Task: estimate the PBEsol result for Mn2CoMoO6 (R3) (remark: without LO-TO splitting).
Answer: ω_max(Γ) 663 cm^-1